Computed values

| formula | space group | system | theory | remark | mean in-plane tensile surface stress [N/m] |
|---|---|---|---|---|---|
| thiospinel CuIr2S4 | Fd-3m | (111) surface, ending in half a plane of Ir over Cu | DFT-r2SCAN | - | -0.5 |
| Y2Ni2In(110) | P4/mbm | a half-occupied layer of In termination above Y | DFT-r2SCAN | - | 0.9 |
| Zr4CoP(101) | P4/mcc | 2 Zr termination above CoP | DFT-r2SCAN | - | 1.8 |
| ordered GeSe0.25S0.75(1-12) | P-1 | SeS termination above 2 S | r²SCAN+rVV10 | - | 0.2 |
| BaSrCuO3(100) | C2/m | BaSrO2 termination above Cu2O2 | DFT-r2SCAN | - | 2.1 |
| Nd2BiN | P4/nmm | (110) surface, ending in half a plane of Nd over NdBiN | r²SCAN+rVV10 | - | 0.3 |
| cementite-type triiron boride(110) | - | FeB termination above 2 Fe | DFT-r2SCAN | - | 2.4 |
| alpha-calcium digermanide(10-10) | - | a half-occupied layer of Ge termination above CaGe | DFT-r2SCAN | - | 0.6 |
| Ba3Mn2WO9 | P-3m1 | (10-10) surface, ending in half a plane of O over BaMnO, 2 O and BaWO | DFT-r2SCAN | - | -0.1 |
| W3Al8(113) | C2/m | W termination above WAl8 | DFT-r2SCAN | - | 2.3 |
| BaMgH4(010) | Cmcm | 2 H termination above Ba | DFT-r2SCAN | - | 0.3 |
| Zr8Sn(100) | I4/mmm | a half-occupied layer of Zr2Sn termination above 3 Zr | DFT-r2SCAN | - | 2.1 |
| UCo4B | P6/mmm | (10-12) surface, ending in Co over CoB | DFT-r2SCAN | - | 0.8 |
| K2Co(CO3)2·4H2O(100) | P2_1/c | H termination above O | r²SCAN+U+rVV10 | - | 0.0 |
| stannite copper magnesium tin sulfide(001) | - | a half-occupied layer of Cu termination above 2 S | DFT-r2SCAN | - | -0.1 |
| MoMn2P12 | C2/c | (20-1) surface, ending in P over P, P and P | DFT-r2SCAN | - | 1.2 |
| YMnSe3 | Pnma | (001) surface, ending in Se over Y | DFT-r2SCAN | - | 0.6 |
| Rb2Cu2TiS4 | P42/mcm | (001) surface, ending in half a plane of Rb over 2 S | DFT-r2SCAN | The ionisation energy lies outside the usual range, so it may be wrong | -0.2 |
| Mg(NH3)(H5BN)2 (magnesium amidoborane monoammoniate) | P2_1/c | (100) surface, a half-occupied layer of H termination above N | r²SCAN+rVV10 | - | -0.1 |
| Bi2O2S (bismuth oxysulphide) | Pnnm | (010) surface, a half-occupied layer of S termination above Bi | DFT-r2SCAN | - | -0.1 |
| Mg2VRh5B2(110) | P4/mbm | a half-occupied layer of V termination above MgRh2 | DFT-r2SCAN | - | 2.0 |
| Rb2MoS4 (dirubidium tetrathiomolybdate) | Pnma | (100) surface, S termination above Rb | r²SCAN+rVV10 | - | 0.1 |
| ScNb2Al4(101) | I4/mmm | 2 Al termination above Nb | DFT-r2SCAN | - | 1.2 |
| Co2PdNb4Se12(40-1) | C2/m | a half-occupied layer of Se termination above Se (out of PdSe2), Se, Co, Nb, Nb, Se, 2 Se, Se, PdSe (out of PdSe2), Se, a half-occupied layer of Se and Se | r²SCAN+rVV10 | - | 0.1 |